Simulation summary

With r2SCAN meta-GGA, we obtain for SrLaAlSiO6 (space group F-43m) (temperature: 600) a r2SCAN BTE lattice thermal conductivity along c at 600 K of 6.61 W/m-K.